Simulation summary

r2SCAN+rVV10 run on Cs2TcBr2Cl4 [C2/m] finished: Neel temperature = 21 K, mean field temperature = 36 K, Curie Weiss temperature = -48 K, magnon bandwidth = 7.3 meV, fastest magnon speed = 5.0 km/s
HSE06 hybrid DFT run on CoBa4 [Pm-3m] finished: density of states within about 0.2 eV of the Fermi level = 0.741 states/eV per atom, shear modulus (Hill average) = 9.45 GPa, Young's modulus (Hill average) = 22.70 GPa, elastic constant C11 = 22.75 GPa, elastic constant C12 = 7.60 GPa, elastic constant C44 = 10.96 GPa
r2SCAN+rVV10 run on BiAu3Ba [C2/m] finished: plasma frequency = 3.90 eV, rms Fermi velocity = 7.02 ×10⁵ m/s, resistivity times mean free path = 24.9 ×10⁻¹⁶ Ω m², lowest plasma frequency = 1.81 eV, highest plasma frequency = 5.00 eV, resistivity times mean free path along best axis = 16.4 ×10⁻¹⁶ Ω m²
r2SCAN+rVV10 run on Re3RbCl10 [C2/m] finished: calculated least direct gap = 1.10 eV, calculated band gap with spin-orbit coupling = 1.06 eV
r2SCAN meta-GGA run on Ir2Mg2Ge [Immm] finished: nearest neighbours (Ir–Ge) = 2.43 Å, nearest neighbours (Mg–Ir) = 2.81 Å
vdW-DF3-opt1 run on TiSn4S4Se6 [P3m1], +0.75% biaxial strain in the (0001) plane finished: volume = 24 Å³/atom
r2SCAN+U run on Cr2CuSrO8 [P-1] finished: volume = 12 Å³/atom
r2SCAN meta-GGA run on FeNbHf2 [P-3m1] (remark: the magnetic order is undecided) finished: largest atomic moment = 2.54 μB, magnetisation = 0.28 T, size of the spin polarisation at Fermi level = 1 %, lead of parallel spins over the best other order = 0.0 meV per magnetic atom
r2SCAN+rVV10 run on film of GaS (0001) on cubic ZrO2 (111) finished: work of separation = 0.465 J/m², shortest distance across = 3.26 Å, interface dipole = -0.673 eV
r2SCAN meta-GGA run on Zr2Se3S3 [Pm] finished: refractive indices for light polarised (at θ = 3° from z and φ = 180° from x) = 2.372, refractive indices for light polarised (at θ = 87° from z and φ = 0° from x) = 2.898, refractive indices for light polarised (along b) = 3.114
r2SCAN+rVV10 shifted to the HSE06 gap run on AgCeNaSe3 [P21/m] finished: refractive index at 589 nm (at 14° from c) = 3.08, refractive index at 589 nm (at 27° from a) = 3.50, refractive index at 589 nm (along b) = 3.58
r2SCAN meta-GGA run on Zn4Fe3 [P63/m] finished: magnetisation = 1.02 T, spin polarisation at Fermi level = -19 %
OFR2 run on Al2GaIn2As5 [I-4m2] finished: hole mass (harmonic mean over directions) = 0.138 m_e
r2SCAN meta-GGA run on Ga8PtMg2 [P4/mmm] finished: unscreened plasma energy of free electrons = 7.02 eV, least unscreened plasma energy over polarisations = 6.50 eV, lowest plasmon = 14.15 eV, plasmonic quality −ε1/ε2 at 633 nm = 0.86, sunlight absorbed by an opaque piece = 19 %, daylight through a 10 nm film = 11 %
r2SCAN meta-GGA run on SrMgIn6 [Amm2] finished: nearest neighbours (In–In) = 2.98 Å, nearest neighbours (Mg–In) = 3.01 Å, nearest neighbours (Sr–In) = 3.39 Å
r2SCAN meta-GGA run on Ba8RhPd3 [C222] finished: electrons per atom (filled shells, Ba 5p) = 6.0, band centre from the Fermi level (filled shells, Ba 5p) = -14.09 eV, electrons per atom (filled shells, Rh 4d) = 9.1, band centre from the Fermi level (filled shells, Rh 4d) = -1.66 eV, electrons per atom (filled shells, Pd 4d) = 9.7, band centre from the Fermi level (filled shells, Pd 4d) = -2.72 eV